First-principles data

Formula; Space group; Method; Result
FeZr6N4; Cmcm; r²SCAN; "partial DOS of Fe 3d states at EF per eV and Fe atom 0.73; partial DOS of Zr 4d states at EF per eV and Zr atom 0.45; partial DOS of N 2p states at EF per eV and N atom 0.096"
Co₂Ni₉Zn; P4/mmm; r²SCAN; "partial DOS of Co 3d states at EF per eV and Co atom 1.00; partial DOS of Ni 3d states at EF per eV and Ni atom 0.64; partial DOS of Zn 3d states at EF per eV and Zn atom 0.014"
Sr₈Co₈O₂₃; Fmm2; r2SCAN+U; "partial DOS of Sr 4d states at EF per eV and Sr atom 0.003; partial DOS of Co 3d states at EF per eV and Co atom 0.10; partial DOS of O 2p states at EF per eV and O atom 0.10"
Nd5Co19B6; P6/mmm; r²SCAN; "partial DOS of Nd 5d states at EF per eV and Nd atom 0.28; partial DOS of Co 3d states at EF per eV and Co atom 0.62; partial DOS of B 2p states at EF per eV and B atom 0.16"